Q: What does r²SCAN+rVV10 give for WSbOF9 in P4/n?
A: The formation energy is -2.63 eV/atom.

Task: estimate the r2SCAN result for HfAgIn in Cmcm.
Answer: nearest neighbours (Ag–In) 2.91 Å and nearest neighbours (Hf–Ag) 2.95 Å